Calculated properties

With r2SCAN, we obtain for full-Heusler AlFe2Ta (space group Fm-3m, No. 225) a unit cell volume (Z = 4) of 201.9 Å³.